Calculated properties

Calculations on HgMg3S3Te in P3m1 with DFT (PBEsol) yield a ΔH_f of -0.92 eV atom⁻¹. Calculations on VMnRuRh in F-43m with r2SCAN meta-GGA yield an average net Bader charge per V atom of 1.20 e, an average net Bader charge per Mn atom of 0.71 e, an average net Bader charge per Ru atom of -0.89 e and an average net Bader charge per Rh atom of -1.03 e. With r2SCAN+rVV10, we obtain for C6H10MnN8O in P-1 an electron affinity of an isolated layer of 2.91 eV, a monolayer total magnetic moment of 0.00 μB per formula unit, a layer thickness z_max − z_min from atomic coordinates of 10.71 angstrom, a layer-to-layer distance in the crystal of 8.34 angstrom and a closest interlayer contact distance of 1.78 angstrom. With r2SCAN meta-GGA, we obtain for Y2Sc4SiS5 in Cmmm a width of the spectral range with hyperbolic behavior of 0.00 eV, a C* of 3, a CIELAB lightness of 58, an a* (+ red, − green) of 2, a CIE b* of -1 and a minimum plasma frequency over polarization directions of 3.90 eV. With r2SCAN meta-GGA, we obtain for intermetallic V3Nb7 in C2/m an average volume per atom of 16.7 Å3/atom. With PBE0, we obtain for La on Hf's site next to Ti on Hf's site in HfSiO4 in I41/amd a (2+/+) charge transition level above the VBM of 0.49 eV, a (+/0) charge transition level above the VBM of 0.67 eV, a (0/-) charge transition level above the VBM of 1.31 eV, a (-/2-) charge transition level above the VBM of 4.48 eV and a (2-/3-) charge transition level above the VBM of 7.02 eV. With r2SCAN meta-GGA, we obtain for intermetallic Ta3Ru2 in P4/mmm a ρλ figure of merit along the worst transport axis of 27.4 ×10⁻¹⁶ Ω m² and a current spin polarization of 16 %. Calculations on P63/mmc Ti3Al(10-10) on C2/c SrSiO3(11-1) with r2SCAN+rVV10 yield a d_min (film–substrate) of 1.88 angstrom and an interfacial dipole energy of 0.53 eV. Calculations on a substitutional niobium impurity at the molybdenum site in La3Mo4O16F in P-1 (Wyckoff position 2i (0.31, 0.09, 0.01)) with r2SCAN with HSE06 band edges (remark: further charges may be stable) yield a no-phonon line energy for electron trapping by the defect in charge state 0 of 3.82 eV, a lattice reorganization energy λ (e⁻ capture, initial q = 0) of 1.36 eV, a mean phonon energy of the q → q − 1 electron-capture transition with q = 0 of 52 meV, a lower bound to the Huang-Rhys S factor for electron capture at a centre in charge state 0 of 26.0, a classical nonradiative multiphonon (NMP) barrier for electron capture in charge state 0 of 1.12 eV and a free-to-bound emission peak (radiative electron capture, initial q = 0) of 2.46 eV. With r2SCAN+rVV10, we obtain for hexagonal Zr3Al3C5(0001) on a hexagonal ZnO(0001)A substrate a d_min (film–substrate) of 1.85 angstrom and an interfacial dipole energy of 0.729 eV. Calculations on Ti3Br7Cl in Cm with r2SCAN+U+rVV10 yield a ΔH_f of -1.49 eV atom⁻¹. Calculations on AcAgOSe in P4/nmm (+1.5% biaxial strain in (110), no Poisson relaxation) with r2SCAN+D3(BJ) yield a lowest q = 0 optical phonon frequency ν_opt (minus sign if imaginary) of 39.12 cm^-1, a mean electronic dielectric constant ε_∞ of 6.320 and a n_avg (long-wavelength limit, mean over directions) of 2.514. Calculations on a neutral Sn-on-S antisite (next to 3 Sn) in a sheet of Sn2PtS6 (27-atom cell) with HSE06 hybrid DFT yield a computed widest gap in the density of states around E_F of 0.843 eV and a computed occupied-unoccupied gap of 0.843 eV. Calculations on KCuZnF6 (potassium copper zinc fluoride) in Imma with r2SCAN meta-GGA yield an a-axis hole mass m_h,a of 1.1 m_0, a c-axis hole effective mass of 4.1 m_0 and a hole effective mass along the b axis of 8.5 m_0. Calculations on tetragonal Si3Ge(110) [diamond structure (100)] on a tetragonal In2S3(001) substrate with r2SCAN+rVV10 yield a d_min (film–substrate) of 2.16 angstrom and an interfacial dipole energy of -0.406 eV. With r2SCAN meta-GGA, we obtain for CaAuO2 in C2/m a ΔH_f of -1.71 eV atom⁻¹.